Calculations on monoclinic In₄SiS₃ (P2/c, no. 13) with HISS+SOC yield a D(E) averaged from about 0.4 eV below to about 0.4 eV above EF of 0.196 states/eV per atom.
Calculations on tetragonal YHf₈Ga₃ (P4/mmm, no. 123) with r2SCAN meta-GGA yield a heat of formation of -0.21 eV atom⁻¹.
Calculations on Sc2MgHg (Fm-3m) with r2SCAN meta-GGA yield a magnetic moment per atom of 0.00 μ_B/atom.
With r²SCAN+rVV10, we obtain for orthorhombic Rb₃AuI₂ (Immm, no. 71) an electron band mass of 1.10 mₑ.
Calculations on cubic WFe₂Be (Fm3̄m, no. 225) with r2SCAN meta-GGA yield a plasma frequency ωp of 3.09 eV, a r.m.s. Fermi speed of 3.62 ×10⁵ m/s and a product of resistivity and mean free path of 19.8 ×10⁻¹⁶ Ω m².
With r2SCAN meta-GGA, we obtain for orthorhombic Sr₃Pt₂Sn₂ (Pbcm, no. 57) an intermediate-to-maximum principal plasma frequency ratio of 0.60, a solar absorptance of a flat surface of 50 %, a light transmittance τv of a layer of thickness 10 nm under daylight illumination of 34 %, a −ε1/ε2 at 633 nm of 0.00, a 633 nm reflectivity of 50 % and a polarization contrast in reflectance at 633 nm of 18 points.
With r²SCAN+rVV10, we obtain for Fm-3m LiF(100) on P-4m2 InGaP2(001) [zincblende (100)] an interface separation energy of 0.372 J/m2, a shortest nearest-neighbour distance across the interface of 2.20 Å and an interface dipole barrier of -1.40 eV.
Calculations on tetragonal Ca₂Pt₃CuSi₄ (P4̄m2, no. 115) with PBEsol+SOC yield a phonon energy ħω below which 50% of the resistivity ρ(77 K) arises of 8.0 meV.